Simulation summary

| compound | symmetry | case | functional | result |
|---|---|---|---|---|
| NiRuPt14 | Amm2 | - | r2SCAN meta-GGA | nearest neighbours (Ni–Pt) 2.67 Å; nearest neighbours (Ru–Pt) 2.70 Å; nearest neighbours (Pt–Pt) 2.73 Å |
| half-Heusler LiAlSi | - | free carriers (electrons) | HSE06+SOC | Seebeck coefficient at 300 K (doping 1e+18 per cm³) -431 μV/K; Seebeck coefficient at 300 K (doping 1e+19 per cm³) -238 μV/K; Seebeck coefficient at 300 K (doping 1e+20 per cm³) -83 μV/K; Seebeck coefficient at 300 K (doping 1e+21 per cm³) -25 μV/K |